Al₈Cu₃Ru (space group C222, No. 21) by MACE-MPA-0 (machine-learned potential) => unit-cell volume (24 atoms) 363.2 Å³, volume per atom 15.13 Å³
NbIr2 (space group Cmcm) by MACE-MPA-0 (machine-learned potential) => conventional cell volume (12 atoms) 188.1 Å³, volume per atom 15.67 Å³
Zn₄CoO₅ (space group Immm, No. 71) by MACE-MPA-0 (machine-learned potential) => volume of the unit cell 203.7 Å³, number of formula units Z 2
Ca2FeMoO6 (space group P21/c) by PET-MAD-S 1.6 (machine-learned potential) => volume of the conventional unit cell (Z = 2) 216.9 Å³